Computed values

Crystal	Space group	System	Method	Harmonic phonon heat capacity at 298 K calculated with a machine-learned potential [J/(mol K)]
hexagonal cobalt monogermanide (CoGe)	P-62m	-	a learned potential, harmonic, at constant volume, without any electrons' part, on a structure that the potential relaxed and DFT didn't	45.6
cubic Li<sub>2</sub>PdH<sub>6</sub>	Fm-3m	element: Li	a learned potential, harmonic, at constant volume, without any electrons' part, on a structure that the potential relaxed and DFT didn't	115.2
monoclinic LaHfSbO<sub>6</sub>	P2<sub>1</sub>/c	-	PET-MAD, harmonic, at constant volume, on a structure that the potential relaxed and DFT didn't	174.6
orthorhombic MnAl<sub>3</sub>Ge	Pmm2	-	PET-OMat, harmonic, at constant volume, on a structure that the potential relaxed and DFT didn't	112.0
YAuF6	P4/mnc	-	PET-MAD, harmonic, at constant volume, on a structure that the potential relaxed and DFT didn't	169.6
rhombohedral gadolinium aluminate (GdAlO<sub>3</sub>)	R-3c	-	a learned potential, harmonic, at constant volume, without any electrons' part, on a structure that the potential relaxed and DFT didn't	90.5
orthorhombic LaScHfO<sub>5</sub>	Fdd2	-	PET-MAD, harmonic, at constant volume, on a structure that the potential relaxed and DFT didn't	158.4
orthorhombic La<sub>3</sub>OsSi<sub>2</sub>	Pnma	-	a learned potential, harmonic, at constant volume, without any electrons' part, on a structure that the potential relaxed and DFT didn't	142.2